DFT results

rev-vdW-DF2 run on FeBe₃ intermetallic in P4/mmm, -0.8% [110] uniaxial strain (remark: not the ground state) finished: average volume per atom = 8.3 Å³ per atom
r²SCAN+SOC run on Ni3Pt in P63/mmc finished: orbital magnetic moment of platinum with spins along c = 0.084 μ_B, μ_orb of Pt (spins ∥ a) = 0.086 μ_B
r²SCAN run on Sc₃Mg₄Al intermetallic in Immm finished: ħω_p = 3.3 eV, ⟨v_F²⟩^(1/2) = 0.37 ×10⁶ m/s, logarithmic average phonon frequency ω_log = 18 meV, root-mean-square phonon energy ħω_2 weighted by electron–phonon coupling = 22 meV, Eliashberg function moment 2∫ω α²F(ω) dω = 120 meV², phonon energy at which the cumulative electron-phonon coupling λ(ω) reaches half its total = 18 meV
GGA-PBEsol run on Na2LiTaO4 in Cm finished: Debye temperature from elastic wave velocities = 371.5 K
r²SCAN+SOC run on AgAlTe2 in Pmn21 finished: valence-band spin-splitting energy = 0.00 meV, spin-splitting coefficient αVB = 0.24 eV Å, CB spin splitting = 0.00 meV, spin-splitting strength α in the conduction band = 0.40 eV Å
r²SCAN run on lutetium nickel carbide (LuNiC₂) in Amm2 finished: 11 component of the elastic stiffness tensor in Voigt notation = 236 GPa, 12 component of the elastic stiffness tensor in Voigt notation = 64.8 GPa, 13 component of the elastic stiffness tensor in Voigt notation = 80.2 GPa, 22 component of the elastic stiffness tensor in Voigt notation = 437 GPa, 23 component of the elastic stiffness tensor in Voigt notation = 187 GPa, 33 component of the elastic stiffness tensor in Voigt notation = 371 GPa
HSE06+SOC run on Ag3TiF7 in R3m, electrons finished: thermoelectric power (TEP) at 600 K with doping of 1e+18 per cubic centimetre = -538 μV K⁻¹, thermoelectric power (TEP) at 600 K with doping of 1e+19 per cubic centimetre = -341 μV K⁻¹, thermoelectric power (TEP) at 600 K with doping of 1e+20 per cubic centimetre = -159 μV K⁻¹, thermoelectric power (TEP) at 600 K with doping of 1e+21 per cubic centimetre = -41 μV K⁻¹
r²SCAN run on Na₂Lu₂B₂TeO₁₀ in P2₁/c finished: electronic contribution to the dielectric constant = 3.23, ionic dielectric constant = 6.34, index of refraction = 1.80, n_max − n_min = 0.029, sub-bandgap reflectance = 0.081, electronic contribution to the polarizability = 20.2 Å³ per formula unit
r²SCAN+U run on Rb2Mn(SO4)2·6H2O in P21/c finished: one-dimensional rms displacement of Rb atoms at 298 K = 0.172 angstrom, one-dimensional rms displacement of Mn atoms at 298 K = 0.136 angstrom, one-dimensional rms displacement of H atoms at 298 K = 0.196 angstrom, one-dimensional rms displacement of S atoms at 298 K = 0.135 angstrom, one-dimensional rms displacement of O atoms at 298 K = 0.168 angstrom
HSE run on lithium calcium antimonide (LiCaSb) in Pnma, neutral lithium vacancy defect, relative to the pure elements, supercell of 24 atoms (remark: doubtful: it includes the strain energy of another functional's geometry) finished: formation energy = 1.84 eV
r²SCAN run on zirconium titanium palladium silicide (ZrTiPd₂Si₄) in Pm, +1.5% equibiaxial strain in (001) finished: length of lattice vector a = 4.919 angstrom, b-axis length = 3.763 angstrom, c-axis lattice parameter = 6.799 angstrom, ρ_calc = 6.126 g/cm³, mean distance to the closest neighbouring atom = 2.498 angstrom, distance from titanium to the closest atom in its first coordination shell = 2.512 angstrom
isotropic Eliashberg theory in r²SCAN run on Ca2Pd3 in Immm finished: isotropic Eliashberg Tc = 0.0 K